Calculated properties

ordered P2Se0.25S0.75 in P1, No. 1 was studied in rVV10, where its volume equals 23.0 Å³/atom.